We ran r²SCAN+rVV10 on trigonal InMgKBr$_6$ in P-31c, No. 163 and found that its cell volume (18 atoms) is 579.8 Å³ and its volume per atom is 32.21 Å³.
We ran r²SCAN on orthorhombic GaLaOSe$_2$ in Pbcm, No. 57 and found that its cell volume V (20 atoms) is 408.5 Å³.
When orthorhombic MgSnO$_3$ (magnesium metastannate) in Cmcm, No. 63 is calculated with HSE06, the unit-cell volume (Z = 4) is 215.7 Å³.
When rhombohedral Co$_3$Pt$_2$ in R-3m, No. 166 is calculated with HISS, the conventional cell volume (hexagonal axes) is 208.2 Å³ and the number of atoms in the cell is 15.
When hexagonal Zr$_{27}$MnTe$_{26}$ in P-6m2, No. 187 is calculated with r²SCAN, the cell volume is 1308 Å³ and the number of atoms in the cell is 54.
We ran MACE-MPA-0 (machine-learned potential) on Ni3Ag in C2/m and found that its unit cell volume is 102.0 Å³, its number of formula units Z is 2 and its volume per atom is 12.76 Å³.
When orthorhombic Ru$_2$CoS$_6$ in Pbca, No. 61 is calculated with r²SCAN+rVV10, the unit-cell volume is 523.8 Å³ and the number of atoms in the cell is 36.
We ran PBE+D3(BJ) on monoclinic SnTiS$_2$Se$_2$ in P2/m, No. 10 and found that its cell volume (6 atoms) is 131.5 Å³ and its volume per atom is 21.91 Å³.
We ran PET-MAD-S 1.6 (machine-learned potential) on orthorhombic ZrTaHf in Imma, No. 74 and found that its unit-cell volume is 259.4 Å³ and its number of atoms in the cell is 12.
When tetragonal GaCu$_2$AgTe$_4$ in I-42m, No. 121 is calculated with r²SCAN, the cell volume is 440.3 Å³, the number of formula units Z is 2 and the volume per atom is 27.52 Å³.
We ran r²SCAN+rVV10 on C16H20FeN14S2 in P-1 and found that its conventional cell volume is 517.3 Å³ and its number of formula units Z is 1.
When Tb2RhAl3 in P63/mmc is calculated with r²SCAN, the conventional cell volume is 230.2 Å³ and the number of formula units Z is 2.
When monoclinic Bi$_2$SrBaS$_5$ in Cm, No. 8 is calculated with AM05, the conventional cell volume (Z = 2) is 531.7 Å³ and the volume per atom is 29.54 Å³.
We ran OFR2 on tetragonal Ag$_2$YMg in P4/mmm, No. 123 and found that its unit cell volume (4 atoms) is 81.97 Å³.
When tetragonal In$_2$NaRbTe$_4$ in I422, No. 97 is calculated with r²SCAN, the volume of the conventional unit cell is 558.1 Å³, the number of formula units Z is 2 and the volume per atom is 34.88 Å³.
When Cs2SiSe4 in C2/m is calculated with r²SCAN, the unit cell volume is 1023 Å³, the number of formula units Z is 4 and the volume per atom is 36.55 Å³.
When monoclinic Mn$_4$MoC$_2$ in C2/c, No. 15 is calculated with r²SCAN, the unit cell volume (28 atoms) is 314.4 Å³.
We ran PBEsol on orthorhombic Ag$_2$Na$_4$BrCl$_5$ in Cmmm, No. 65 and found that its unit cell volume (24 atoms) is 523.2 Å³.
We ran r²SCAN on tetragonal GaCo$_2$W in P4/mmm, No. 123 and found that its cell volume is 48.47 Å³, its number of formula units Z is 1 and its volume per atom is 12.12 Å³.
When rhombohedral TaCaN$_2$ in R-3m, No. 166 is calculated with PBEsol, the cell volume V (hexagonal axes, Z = 3) is 142.0 Å³.
We ran PBEsol on orthorhombic In$_2$PBr in Pmn2$_1$, No. 31 and found that its unit cell volume is 213.0 Å³ and its number of formula units Z is 2.
When orthorhombic Tl$_2$P$_2$S$_6$ in Immm, No. 71 is calculated with r²SCAN+rVV10, the cell volume (Z = 2) is 484.6 Å³.
We ran r²SCAN on orthorhombic RhSrGe$_2$ in Cmcm, No. 63 and found that its unit cell volume is 338.1 Å³ and its number of formula units Z is 4.
When monoclinic AcBC$_2$N$_2$ in P2$_1$/m, No. 11 is calculated with r²SCAN, the unit cell volume (Z = 2) is 165.8 Å³.
We ran MACE-MPA-0 (machine-learned potential) on orthorhombic IrBaO$_2$ in Cmcm, No. 63 and found that its unit cell volume is 279.0 Å³ and its number of formula units Z is 4.
When ScLuTi2O6 in P-3m1 is calculated with SevenNet-l3i5 (machine-learned potential), the volume of the unit cell (Z = 1) is 120.4 Å³.
We ran r²SCAN50 on SnCd4SeTe4 in R3m and found that its cell volume (hexagonal axes) is 1048 Å³ and its number of formula units Z is 3.
We ran r²SCAN on cubic CdTaTi$_2$ in Fm-3m, No. 225 and found that its volume of the conventional unit cell (16 atoms) is 281.8 Å³.
We ran PBEsol on orthorhombic TaTi in Cmmm, No. 65 and found that its volume of the conventional unit cell is 341.3 Å³, its number of atoms in the cell is 20 and its volume per atom is 17.07 Å³.
We ran SevenNet-l3i5+D3(BJ) (machine-learned potential) on monoclinic SbScSe$_2$Te in Cm, No. 8 and found that its volume of the conventional unit cell is 536.7 Å³ and its number of atoms in the cell is 20.
We ran vdW-DF3-opt2 on hexagonal CsSb$_4$O$_6$Cl in P6/mmm, No. 191 and found that its unit cell volume (Z = 1) is 276.6 Å³.
When spinel cadmium chromium sulfide is calculated with r²SCAN, the cell volume V (56 atoms) is 1088 Å³.